Computed values

Q: What does r²SCAN give for Pt<sub>2</sub>CoGa(112) (I4/mmm)?
A: The ΔE<sub>ads</sub> of undissociated H<sub>2</sub>O at the r²SCAN level is -0.59 eV.

Q: What does r²SCAN give for the (10-17) surface of Ta2Cr2C3 (R-3m)?
A: The ΔE<sub>ads</sub> of undissociated H<sub>2</sub>O at the r²SCAN level is -0.76 eV.